DFT (r2SCAN) run on GdNiIrSi2 (space group I-4m2) finished: largest atomic moment = 7.09 μB, magnetisation = 1.15 T, size of the spin polarisation at Fermi level = 17 %, lead of parallel spins over the best other order = 1 meV per magnetic atom
DFT (r2SCAN) run on TiH (space group #194) (remark: the magnetic order is undecided) finished: largest atomic moment = 0.29 μB, magnetisation = 0.32 T, size of the spin polarisation at Fermi level = 10 %, lead of parallel spins over the best other order = 2.4 meV per magnetic atom
r²SCAN+U run on CrVO₃ (space group #194) finished: largest atomic moment = 2.63 μB, magnetisation = 1.12 T, size of the spin polarisation at Fermi level = 97 %, lead of parallel spins over the best other order = 21 meV per magnetic atom
hybrid DFT (HSE06) run on CaMnTc₂O₆ (space group #146) finished: largest atomic moment = 4.21 μB, magnetisation = 0.51 T